AlTi2C MAX phase (space group P63/mmc) (at a temperature of 600 K) was studied in r²SCAN, where its frequency below which phonons contribute 50% of κL equals 168 cm-1 and its frequency below which phonons contribute 90% of κL equals 262 cm-1.

LaYS3 (space group P21/m) (at 600 K) was studied in r²SCAN, where its frequency below which phonons contribute 50% of κL equals 48 cm-1 and its frequency below which phonons contribute 90% of κL equals 136 cm-1.